V<sub>2</sub>O<sub>3</sub> (110) (Iba2), O-terminated, with VO beneath, from the bulk band edges by HSE06 hybrid DFT => CBM depth below vacuum 2.75 eV
Zn<sub>4</sub>P<sub>6</sub>N<sub>12</sub>Se (I-43m) by r2SCAN meta-GGA => E above hull 0.0 meV per atom, atomization energy per atom 4.43 eV atom⁻¹, density 4.14 g/cc; vs experimental value: density = 4.12 g/cm³ (cubic, calculated from X-ray cell)
BaIn<sub>2</sub>Se<sub>2</sub>S<sub>2</sub> (Cccm), holes by HSE06 with spin–orbit coupling => absolute Seebeck coefficient S(T = 300 K) at doping level N = 1e+18 cm⁻³ 503 μV/K, absolute Seebeck coefficient S(T = 300 K) at doping level N = 1e+19 cm⁻³ 309 μV/K, absolute Seebeck coefficient S(T = 300 K) at doping level N = 1e+20 cm⁻³ 143 μV/K, absolute Seebeck coefficient S(T = 300 K) at doping level N = 1e+21 cm⁻³ 59 μV/K
Cs<sub>3</sub>Nb<sub>5</sub>O<sub>14</sub> (P31m) by r2SCAN with spin–orbit coupling => spin-splitting energy ΔE (VB) 0.00 meV, conduction-band spin splitting 0.00 meV
hexagonal LiIO<sub>3</sub> (10-10), slab thickness = 9.4 Å by SCAN => computed direct gap E<sub>g</sub>,dir 4.238 eV
Sr4La2Bi3O2 (I4/mmm) by r2SCAN+rVV10 => modulus of the lanthanum nuclear quadrupole coupling e²Qq/h 85.6 MHz, highest nuclear quadrupole resonance frequency of lanthanum 18.3 MHz, electric field gradient (EFG) V<sub>zz</sub> at oxygen nuclei -1.11 ×10²¹ V/m², EFG asymmetry parameter η at the O site 0.00, modulus of the oxygen nuclear quadrupole coupling e²Qq/h 0.689 MHz, highest nuclear quadrupole resonance frequency of oxygen 0.207 MHz
RbKCoCl4 (P21/m) by r2SCAN+U+rVV10 => E above hull 4 meV per atom, density 2.70 g/cc
Pb<sub>2</sub>VOF<sub>6</sub> (C2/c) by r2SCAN+U => Pb 6s orbital occupancy per atom 1.9, DOS-weighted average of E − E<sub>VBM</sub> over occupied Pb 6s states -5.76 eV, Pb 6p orbital occupancy per atom 0.7, DOS-weighted average of E − E<sub>VBM</sub> over occupied Pb 6p states -4.78 eV, V 3d orbital occupancy per atom 2.9, DOS-weighted average of E − E<sub>VBM</sub> over occupied V 3d states -3.46 eV